Calculated properties

DFT-PBEsol predicts that Ba3CaTe4 in Cmmm (+2% biaxial strain in the (001) plane, other dimensions held) has a calculated smallest direct gap of 1.451 eV.

r2SCAN shifted to the HSE06 gap with spin–orbit coupling predicts that monoclinic PbSnI4 in C2/m has a refractive index at 589 nm (perpendicular to the bc plane) of 2.87, a refractive index at 589 nm (along b) of 3.10 and a refractive index at 589 nm (along c) of 3.14.

DFT (LDA) predicts that tetragonal Si3GeSn2 in I-4m2 has a calculated band gap of 0.24 eV.

optPBE-vdW gives orthorhombic Cu4Al7NiO16 in C2221 (intermediate defect pair) a density of states within about 0.4 eV of the Fermi level of 0.421 states/eV per atom, a spin polarisation near the Fermi level of -64.63 %, a net spin moment of the cell of 5.998 μB and a largest spin moment on one atom of 0.569 μB.

HSE06 with spin–orbit coupling predicts that electrons in rhombohedral Sr2Mg(BO3)2 in R-3m has a Seebeck coefficient at 600 K (doping 1e+18 per cm³) of -499 μV/K, a Seebeck coefficient at 600 K (doping 1e+19 per cm³) of -304 μV/K and a Seebeck coefficient at 600 K (doping 1e+20 per cm³) of -129 μV/K.

DFT (r2SCAN) gives MgAl2O4 spinel in Fd-3m (at 300 K) a frequency below which heat is carried (50%) of 129 cm-1 and a frequency below which heat is carried (90%) of 369 cm-1.

DFT (r2SCAN) predicts that YAgS2 in P2/m has a mean electronic relative permittivity of 6.182 and a long-wavelength refractive index (mean over directions) of 2.486.

r2SCAN shifted to the HSE06 gap gives trigonal BiMgRuO6 in P-31c a refractive index at long wavelengths of 2.77, an electronic permittivity of 7.66, a refractive index at 589 nm of 3.79, a birefringence at long wavelengths of 0.673, a birefringence at 589 nm of 1.821 and an onset of direct absorption at 1 per μm of 1.95 eV.

r2SCAN+rVV10 gives monoclinic Ag2AlCl6 in C2/c a volume of 23.8 Å³/atom.

hybrid DFT (HSE06) predicts that monoclinic Cs2HgBr4 (dicesium mercury tetrabromide) in P21/c has a calculated least direct gap of 3.66 eV, a calculated band gap with spin-orbit coupling of 3.56 eV and a calculated least direct gap with spin-orbit coupling of 3.56 eV.

r2SCAN+rVV10 gives rhombohedral ScAlCO in R-3m a bulk modulus of 188 GPa.

DFT (r2SCAN) predicts that hexagonal MgAl11 in P6/mmm has a shear modulus of 26.3 GPa, a Young's modulus of 71.0 GPa, a Poisson ratio of 0.35, a density of 2.64 g/cm³, a hydrostatic bulk modulus of 79.1 GPa and a universal anisotropy index of 1.2.

r2SCAN+rVV10 gives monoclinic CrPSe2S2 in C2/m (calculated at 300 K) a median speed (heat carriers along the best direction) of 2.6 km/s and a median lifetime (heat carriers along the best direction) of 33 ps.

DFT (r2SCAN) predicts that hexagonal Zr3IrCoNiAl3 in P-6 has a density of states within about 0.2 eV of the Fermi level of 0.479 states/eV per atom.

DFT-PBEsol gives monoclinic Sr2RuFeO6 in C2/m a formation energy of -1.97 eV/atom.

rMS-RPBEl predicts that monoclinic W2AlInS8 in C2/m (ordered, space group C2/m, 0% unlike pairs) (remark: doubtful: it includes the strain energy of another functional's geometry) has a formation energy of -0.37 eV/atom.

In the lab, CdGa2Se4 (I-4) shows an electronic permittivity of 6.7 (in the basal plane). r2SCAN and r2SCAN+rVV10 gives defect chalcopyrite cadmium selenogallate in I-4 an electronic permittivity of 6.62, an ionic permittivity of 3.17, a refractive index of 2.57, a birefringence of 0.006, a reflectance below the gap of 0.194 and an electronic polarisability of 27.8 Å³ per formula unit.

HISS predicts that triclinic Ag2AlAsS4 in P1 ((001)-plane biaxial strain: +2.4%) (remark: doubtful: the cells may differ in a second way, such as a distortion that only some of them made, so their differences needn't come from the stated change) has a calculated band gap of 3.07 eV.

r2SCAN+U gives tetragonal Ra3Fe2O6 in I4/mmm an energy above hull of 0.0 meV/atom, a density of 8.01 g/cm³ and a formation energy with spin-orbit coupling of -2.324 eV/atom.

DFT (r2SCAN) gives hexagonal Pt2HfGa in P63/mmc a bulk modulus of 201 GPa.

r2SCAN+rVV10 predicts that orthorhombic AlSAt in Pca21 has a volume of 31.9 Å³/atom.

r2SCAN+rVV10 predicts that monoclinic C8H14O10S2 in P21 has an electrons per atom (filled shells, C 2p) of 2.7, a band centre from the valence band top (filled shells, C 2p) of -5.01 eV, an electrons per atom (filled shells, H 1s) of 0.6, a band centre from the valence band top (filled shells, H 1s) of -5.09 eV, an electrons per atom (filled shells, O 2p) of 4.7 and a band centre from the valence band top (filled shells, O 2p) of -3.33 eV.

hybrid DFT (HSE06) predicts that rhombohedral Ni3InSnS2 in R-3m ((0001)-plane biaxial strain: +1.5%) has a volume of 16.4 Å³/atom.

DFT (r2SCAN) predicts that triclinic Ti7S12 in P-1 has a shear modulus of 45.0 GPa, a Young's modulus of 109 GPa, a Poisson ratio of 0.21, a density of 3.39 g/cm³, a hydrostatic bulk modulus of 61.2 GPa and a universal anisotropy index of 0.54.

r2SCAN+rVV10 gives rhombohedral Sc4HfN4 in R-3m an elongation of the equilibrium shape of 1, a flatness of the equilibrium shape of 1.15, a share of the equilibrium shape on its main form of face of 77.1 %, a mean surface energy of the equilibrium shape of 1.67 J/m² and a formation energy of a 5 nm particle of -1.787 eV per atom.

r2SCAN with HSE06 band edges predicts that substitutional P (P_C) in diamond (carbon) (in the growth regime where the defect forms most readily) (remark: further charges may be stable) has a formation energy with Fermi level at valence band top (charge +1) of 2.23 eV.

DFT (r2SCAN) predicts that orthorhombic PdPtB in Pmn21 has a quadrupole coupling size (B) of 0.588 MHz and a highest NQR line (B) of 0.311 MHz.

DFT (r2SCAN) gives trigonal BaCaAl4O8 in P-31m a field gradient Vzz (Ba) of -0.102 ×10²¹ V/m², a field gradient's asymmetry (Ba) of 0.00, a quadrupole coupling size (Ba) of 0.582 MHz, a highest NQR line (Ba) of 0.291 MHz, a field gradient Vzz (Ca) of -1.58 ×10²¹ V/m² and a field gradient's asymmetry (Ca) of 0.00.

hybrid DFT (HSE06) gives an In vacancy defect (Vac_In) in rhombohedral ZnInPS in R3m (remark: further charges may be stable) a transition level above valence band (+1/-1) of 0.98 eV, a transition level below conduction band (+1/-1) of 0.71 eV, a transition level above valence band (-1/-3) of 1.63 eV and a transition level below conduction band (-1/-3) of 0.06 eV.

DFT-PBEsol gives CoBeB in Cmcm a volume of 7.6 Å³/atom.

DFT (r2SCAN) predicts that a (20-1)-oriented monoclinic La3Co2Ga3 surface in C2/m (La termination above LaGa and, on the other side, LaGa termination above Co) has a mean surface energy of 0.98 J/m² and a mean tensile surface stress averaged over directions of 0.6 N/m.

DFT (LDA) predicts that cubic AgInC4N4 in P-43m (pressurized to 3 GPa) has a lowest optical phonon at the zone centre (negative if imaginary) of -74.72 cm⁻¹, a mean electronic relative permittivity of 2.539, a long-wavelength refractive index (mean over directions) of 1.593 and a birefringence (extraordinary less ordinary index) of 0.000.